## TiO₂ (space group P3₂21, trigonal)
rigid-ion Morse (force field) results
unit cell volume (9 atoms): 172.7 Å³

## InAlSb₂ (space group R3m, rhombohedral)
r²SCAN results
unit cell volume (hexagonal axes): 773.9 Å³
number of atoms in the cell: 24